With DFT (PBEsol), we obtain for HgCd2ZnMg2Te6 [Cm] a volume of the unit cell of 790.3 Å³, a number of atoms in the cell of 24 and a volume per atom of 32.93 Å³.
Calculations on PdNi6O8 [Fm-3m] with r2SCAN+U yield a volume of the conventional unit cell of 591.0 Å³ and a number of atoms in the cell of 60.